tetragonal Mg$_{3}$Pd$_{12}$Te (space group P4/mmm) was studied in DFT-r2SCAN, where its imaginary part of the interband dielectric function at 0.5 eV equals 94, its imaginary part of the interband dielectric function at 0.75 eV equals 60, its imaginary part of the interband dielectric function at 1 eV equals 39, its imaginary part of the interband dielectric function at 1.25 eV equals 32, its imaginary part of the interband dielectric function at 1.5 eV equals 28 and its imaginary part of the interband dielectric function at 2 eV equals 21.

KCoO2 (space group I-42d) was studied in r2SCAN+U and HSE06, where its largest longitudinal component of the piezoelectric stress tensor in any direction equals 1.09 C/m2, its max. longitudinal piezo coefficient d equals 28.7 pC/N, its highest piezoelectric d constant for shear deformation equals 129 pC/N, its hydrostatic charge coefficient d$_{h}$ (absolute value) equals 0.0 pC/N, its piezoelectric voltage constant g$_{33}$ maximized over crystal orientation equals 130 mV m/N and its maximum piezoelectric coupling k² for the thickness mode equals 5.7 %.

An interstitial nitrogen atom in glassy Zr$_{33.33}$O$_{66.67}$ (mean over sites) was studied in DFT-HSE06 (remark: this method missed its lab check; a learned potential made the glass), where its vertical charge transition level above the VBM, charge 0 to +1 equals 0.81 eV, its E$_{c}$ − E$_{vert}$(0→+1) equals 4.40 eV, its vertical charge transition level above the VBM, charge 0 to -1 equals 4.54 eV, its E$_{c}$ − E$_{vert}$(0→-1) equals 0.67 eV, its vertical charge transition level above the VBM, charge -1 to 0 equals 0.88 eV and its E$_{c}$ − E$_{vert}$(-1→0) equals 4.32 eV.

Within DFT-r2SCAN, orthorhombic AgNb$_{2}$Se$_{4}$ (space group Pnma) is found to have a formation energy of -0.85 eV atom⁻¹.

tetragonal AgZn$_{2}$AlS$_{4}$ (space group I$\bar{4}$2m) was studied in DFT-HSE06, where its high-frequency dielectric constant equals 5.12, its refractive index n equals 2.26, its linear birefringence equals 0.029, its sub-bandgap reflectance equals 0.150 and its electronic polarisability equals 22.5 Å³ per formula unit.

Within DFT-HSE06, rhombohedral ScNaTe$_{2}$ (space group R3m) is found to have a mass per unit volume of 4.179 g/cm^3, an average nearest-neighbor distance ⟨d$_{NN}$⟩ of 2.953 Å, a lattice parameter a of 4.245 Å, a c-axis lattice parameter of 24.69 Å and an average nearest-neighbor distance at the 5-coordinate Na site of 3.210 Å.

monoclinic FrCa$_{8}$Ga$_{9}$Ta$_{2}$Si$_{6}$TeO$_{42}$ (space group C2) was studied in r2SCANh, where its total magnetic moment per atom equals 0.00 Bohr magnetons per atom.

tetragonal Ag$_{2}$SI$_{4}$ (space group I4/m) was studied in DFT-r2SCAN (remark: doubtful), where its orientationally averaged effective hole mass (harmonic average) equals 1.080 mₑ.